HSE06 run on monoclinic La₂(CN₂)₃ (C2/m, No. 12) finished: cell volume = 329.8 Å³, number of atoms in the cell = 22
r²SCAN run on PdNiTe (Pnma) finished: cell volume (12 atoms) = 199.5 Å³, volume per atom = 16.63 Å³
HSEsol run on C54 RuAl₂ finished: cell volume (Z = 8) = 321.7 Å³
r²SCAN run on orthorhombic Y₂AlB₂ (Cmmm, No. 65) finished: cell volume = 164.9 Å³, number of formula units Z = 2
EAM (force field) run on trigonal CoPtNi (P3m1, No. 156) finished: cell volume (Z = 1) = 36.64 Å³
r²SCAN run on monoclinic BaGeO₂ (C2/c, No. 15) finished: cell volume = 340.2 Å³, number of atoms in the cell = 16, volume per atom = 21.26 Å³
r²SCAN run on orthorhombic AgInGeS₄ (Pna2₁, No. 33) finished: cell volume (28 atoms) = 676.8 Å³, volume per atom = 24.17 Å³
PBEsol run on rhombohedral ordered HgS₀.₅Te₀.₅ (R3m, No. 160) finished: cell volume (hexagonal axes) = 359.0 Å³, number of atoms in the cell = 12
HSE06 run on ScMnFe2Co2 (Imm2) (remark: doubtful: it relaxed to a cell whose proportions differ from the given one's by over 8%) finished: cell volume (12 atoms) = 172.3 Å³
r2SCAN+D3(BJ) run on tetragonal CuO (P4/nmm, No. 129) finished: cell volume (Z = 2) = 45.42 Å³
r²SCAN run on orthorhombic CoBeSi (Imm2, No. 44) finished: cell volume (6 atoms) = 58.20 Å³
r2SCAN+rVV10 run on orthorhombic Sr₃CuAg₂ (Cmcm, No. 63) finished: cell volume (24 atoms) = 718.1 Å³, volume per atom = 29.92 Å³
r²SCAN run on tetragonal BaLa₂CoS₅ (I4/mcm, No. 140) finished: cell volume (36 atoms) = 867.2 Å³
HSE06 run on rhombohedral Na₃ScO₂(N₃)₂ (R-3m, No. 166) finished: cell volume (hexagonal axes) = 448.9 Å³, number of atoms in the cell = 36, volume per atom = 12.47 Å³
Stillinger-Weber (force field) run on trigonal ordered Cd₀.₅Zn₀.₅Se (P3m1, No. 156) finished: cell volume = 100.3 Å³, number of atoms in the cell = 4
PBE run on rhombohedral BaMgTe₂ (R-3m, No. 166) finished: cell volume (hexagonal axes) = 415.8 Å³, number of formula units Z = 3